Computed values

According to r2SCAN, Pd6Te (R-3m) has a unit cell volume (hexagonal axes) of 333.9 Å³ and a number of formula units Z of 3. At the r2SCAN level, mu-phase Ni7Ta6 shows a unit-cell volume (hexagonal axes, Z = 3) of 530.5 Å³.